Calculated properties

Task: estimate the r²SCAN with HSE06 band edges result for fluorine replacing oxygen (F_O) in Ge(TeO3)2 (No. 14) (site 4e at 0.27 0.71 0.59).
Answer: emission width at 300 K (hole capture at charge 0) 0.70 eV

Task: estimate the r²SCAN with HSE06 band edges result for N on O's site in Mg5CdO6 (C2/m) (site 4i at 0.24 0 0.77).
Answer: emission width at 300 K (electron capture at charge 0) 0.67 eV

Task: estimate the r²SCAN+rVV10 with HSE06 band edges result for a boron vacancy (V_B) in BPS4 (No. 23).
Answer: emission width at 300 K (electron capture at charge 0) 0.65 eV

Task: estimate the r²SCAN with HSE06 band edges result for a strontium vacancy (V_Sr) in double perovskite Sr2YSbO6.
Answer: emission width at 300 K (electron capture at charge -1) 0.70 eV

Task: estimate the r²SCAN+rVV10 with HSE06 band edges result for P on S's site in HfS3 (P21/m) (site 2e at 0.03 0.25 0.83).
Answer: emission width at 300 K (hole capture at charge -1) 0.30 eV

Q: What does r²SCAN with HSE06 band edges give for an interstitial ruthenium atom (Ru_i) in wurtzite GaN?
A: The emission width at 300 K (hole capture at charge +1) is 0.58 eV.

Q: What does r²SCAN with HSE06 band edges give for Mn on Te's site in TeO2 (Fdd2)?
A: The emission width at 300 K (hole capture at charge -2) is 0.67 eV.

Q: What does DD-RSH-CAM give for arsenic replacing sulfur (As_S) in zinc-blende ZnS (No. 216)?
A: The emission width at 300 K (electron capture at charge 0) is 0.43 eV.

Q: What does r²SCAN with HSE06 band edges give for boron replacing yttrium (B_Y) in cubic Y2O3 (site 8a at 0 0 0) (remark: further charges may be stable)?
A: The emission width at 300 K (electron capture at charge +1) is 0.64 eV.

Q: What does r²SCAN with HSE06 band edges give for magnesium replacing calcium (Mg_Ca) in orthorhombic CaF2 (remark: further charges may be stable)?
A: The emission width at 300 K (electron capture at charge +1) is 1.04 eV.

Task: estimate the r²SCAN with HSE06 band edges result for a fluorine vacancy (V_F) in RbHfF5 (No. 64) (site 16g at 0.14 0.21 0.29).
Answer: emission width at 300 K (hole capture at charge 0) 0.87 eV

Task: estimate the r²SCAN with HSE06 band edges result for lutetium on the niobium site (Lu_Nb) in M-fergusonite LuNbO4 (remark: further charges may be stable).
Answer: emission width at 300 K (electron capture at charge -1) 0.63 eV